monoclinic AcS2 (space group P21/c, no. 14); r2SCAN+rVV10; energy above hull (E_hull) 0.0 meV/atom; cohesion energy 5.53 eV atom⁻¹; mass per unit volume 6.37 g/cc; ΔE_f with SOC -2.198 eV atom⁻¹